Calculated properties

r²SCAN with HSE06 band edges run on orthorhombic K₂AlF₅·H₂O in Cmcm, orthorhombic, fluorine vacancy (V(F)), 8e site at (0.2, 0, 0), most favorable growth conditions for the defect finished: formation energy with Fermi level at valence band top (charge +1) = -2.73 eV, formation energy with Fermi level at valence band top (charge 0) = 3.63 eV, formation energy with Fermi level at valence band top (charge -1) = 11.09 eV
r2SCAN run on hexagonal MgRu₆P₄ in P-6m2, hexagonal finished: phonon energy below which half of the resistivity at 77 K lies = 11 meV
HSE06+BSE run on Rb2PdH6 in Fm-3m finished: energy of the lowest bright exciton = 3.742 eV, refractive index at 589 nm with excitons = 1.958
r2SCAN run on tetragonal Hf₃Os₂Tl in P4/mmm, tetragonal finished: net magnetic moment = 0.00 μB per atom
HSE06 run on trigonal Co₂AlSi₂ in P-3m1, trigonal, indium-for-silicon substitution (In(Si)), 1/18 substitution finished: density of states within about 0.4 eV of the Fermi level = 0.263 states/eV per atom
r2SCAN run on Na3MoH8 in I-42m finished: energy above hull = 0.0 meV/atom, cohesive energy = 2.52 eV/atom, density = 2.31 g/cm³
PBEsol run on trigonal Mg₂CdZnS₄ in P3m1, trigonal, P3m1-type order, 40% pairs of dissimilar atoms finished: energy relative to the P3m1 order with 20% unlike pairs = 0.719 meV/atom
HSE06 run on tetragonal NiAg₂Zn₅ in I4/mmm, tetragonal, neutral zinc vacancy (V(Zn)) (13-fold site), 32-atom supercell finished: density of states within about 0.4 eV of the Fermi level = 0.218 states/eV per atom
r²SCAN with HSE06 band edges run on cubic Y₃ScO₆ in Ia-3, cubic, nickel-for-scandium substitution (Ni(Sc)), in the growth limit that most favours this defect finished: formation energy with Fermi level at valence band top (charge -3) = 13.33 eV
r²SCAN+rVV10 and r²SCAN run on rhombohedral PtSe₂ in R-3m, rhombohedral finished: hole Frohlich coupling = 0.071, hole polaron binding = 2.0 meV, hole polaron mass = 1.0 m_e, mean longitudinal polar phonon = 28 meV
HSE06 + SOC run on orthorhombic Cu₂MgSiSe₂S₂ in Fmm2, orthorhombic, electrons as charge carriers finished: Seebeck coefficient at 600 K (doping 1e+18 per cm³) = -404 μV/K, Seebeck coefficient at 600 K (doping 1e+19 per cm³) = -214 μV/K, Seebeck coefficient at 600 K (doping 1e+20 per cm³) = -85 μV/K
r2SCAN run on Zr4SiC3 in P63/mmc finished: width of the hyperbolic range of photon energy = 0.00 eV, chroma C* = 3, lightness L* = 75, redness a* = 1, yellowness b* = 3, least plasma energy over polarisations = 4.00 eV
HSE06 run on orthorhombic RbPb₂NpCl₈ in Pmmm, orthorhombic finished: theoretical band gap = 3.16 eV
r2SCAN run on Hf2Ta2Al3 in P6/mmm finished: states at Fermi level with spin-orbit coupling = 0.44 per eV per atom, cohesive energy with spin-orbit coupling = 5.82 eV/atom
r²SCAN+rVV10 run on amorphous 60.9ZrO₂–14.9La₂O₃–13.8TiO₂–10.3SiO₂ (mol%) (remark: a learned potential made the glass; this method failed its lab check; its conductivities tend to be low) finished: Allen-Feldman thermal conductivity at 300 K = 0.862 W/(m K), thermal diffusivity at 300 K = 0.365 mm²/s
r2SCAN run on monoclinic Ti₃Pt₂Ga₂ in C2/m, monoclinic finished: log moment slope with log volume = 0.20, hydrostatic bulk modulus = 156 GPa
r²SCAN+rVV10 run on K(110)/tungsten carbide-type TaN(10−10) stack finished: work of separation = 1.17 J/m², work of adhesion (at most twice the metal's surface energy) = 0.26 J/m², contact angle = 0 degrees, spacing = 2.49 Å
r2SCAN run on tetragonal Ni₄Si in I4/m, tetragonal (remark: the magnetic order is undecided) finished: net magnetic moment = 0.00 μB per atom
r2SCAN run on tetragonal Hf₂Au in I4/mmm, tetragonal finished: spin polarisation of the current, negative for the minority spin = 0.00 %, lowest plasma frequency of any direction = 3.21 eV, highest plasma frequency of any direction = 4.06 eV, resistivity times mean free path = 22.2 10⁻¹⁶ Ω m², resistivity times mean free path, along the best axis = 19.3 10⁻¹⁶ Ω m², resistivity times mean free path, along the worst axis = 31.6 10⁻¹⁶ Ω m²
r2SCAN run on tetragonal La₂ZnTi₃O₁₀ in I-4m2, tetragonal finished: elastic constant (C11) = 337 GPa, elastic constant (C12) = 97.1 GPa, elastic constant (C13) = 115 GPa, elastic constant (C33) = 147 GPa, elastic constant (C44) = 65.8 GPa, elastic constant (C66) = 100 GPa
r2SCAN run on half-Heusler MgNiSb(100) slab, terminated by half a plane of Ni, with MgSb beneath finished: work function = 4.05 eV
r2SCAN run on trigonal BaZnBe₂(BO₃)₂F₂ in P-3, trigonal, at T = 600 K finished: lattice thermal conductivity = 2.8 W/(m K), isotopically pure lattice thermal conductivity = 2.9 W/(m K), lattice thermal conductivity in 100 nm grains = 2.5 W/(m K), lattice thermal diffusivity = 0.81 mm²/s, isochoric heat capacity = 3.51 MJ/(m³ K), heat capacity weighted anharmonic linewidth percent of frequency = 4.2
r2SCAN run on monoclinic SrWN₃ in C2/m, monoclinic finished: bulk modulus = 103 GPa
r2SCAN run on cubic GaTi₄S₈ in F-43m, cubic finished: quadrupole coupling size (Ti) = 10.7 MHz, highest NQR line (Ti) = 2.30 MHz